Compound & Space group & Case & Theory & Remark & Result & measured \\
\hline
RhSi$_{2}$O(PO$_{4}$)$_{3}$ & #150 & - & r2SCAN & - & peak center of the strongest Raman line 205 cm-1; area fraction of the most intense Raman line in per cent 20; scattering efficiency of the most intense Raman band 55 ×10⁻⁹ per cm per sr; total Raman scattering efficiency S 270 ×10⁻⁹ per cm per sr; average electronic contribution to the dielectric constant 2.72 & - \\
Ca$_{3}$SiO$_{5}$ (tricalcium silicate) & #215 & - & r2SCAN & - & ΔH$_{f}$ -3.20 eV per atom & Ca3SiO5 (phase not stated): formation enthalpy -688.4 kcal/mol (298 K) \\
Cl5 Gd1 Ru1 Y3 & P1 & - & r²SCAN+U & - & volume 27.2 Å^3/atom & - \\
ordered HfS$_{1.5}$Se$_{0.5}$ & #6 & biaxially strained by -2.25% in the (100) plane & r²SCAN+D3(BJ)-ATM & - & calculated minimum vertical band gap 0.989 eV & - \\
Ba2YPdO6 & Fm-3m & - & r2SCAN & - & Curie temperature T$_{C}$ 170 K; T$_{MF}$ 213 K; Curie-Weiss temperature θ$_{CW}$ 213 K; magnon band width 146 meV & - \\
BaCu$_{2}$SiSeS$_{3}$ & #1 & - & r2SCAN & - & highest polar LO phonon frequency 533 cm-1 & - \\
MnBrCl$_{2}$ & #12 & - & HSE06 & - & calculated energy gap 1.87 eV & - \\
SrPt$_{6}$Al$_{12}$ & #166 & - & r2SCAN & - & shear modulus of elasticity 67.8 GPa; modulus of elasticity 172 GPa; lateral contraction ratio ν 0.27; theoretical density 8.05 g/cm3; bulk modulus B 123 GPa; universal anisotropy factor A$_{U}$ 0.40 & - \\
CaPd$_{5}$P$_{2}$ & #71 & - & r2SCAN & - & optical reflectivity R at 450 nm 43 %; optical reflectivity R at 550 nm 48 %; optical reflectivity R at 633 nm 49 %; optical reflectivity R at 650 nm 50 % & - \\
amorphous GeS & - & - & r²SCAN+rVV10 & a learned potential made the glass & harmonic specific heat at 100 K 0.272 J/(g K); harmonic specific heat at 150 K 0.351 J/(g K); harmonic specific heat at 200 K 0.395 J/(g K); harmonic specific heat at 250 K 0.420 J/(g K); harmonic specific heat at room temperature 0.435 J/(g K); harmonic specific heat at 400 K 0.452 J/(g K) & - \\
Ca$_{2}$ZrO$_{4}$ & #55 & (1 1 0) slab, terminated by Ca over O & r2SCAN & - & specific surface energy 1.35 J/m^2 & - \\
ZnSe0.875Te0.125/AlP0.875Sb0.125 on Ge(110) & - & - & HSE06 + spin-orbit coupling & this method failed a lab check: barrier for electrons & conduction band offset E$_{c}$(AlP$_{0.875}$Sb$_{0.125}$) − E$_{c}$(ZnSe$_{0.875}$Te$_{0.125}$) -0.131 eV & - \\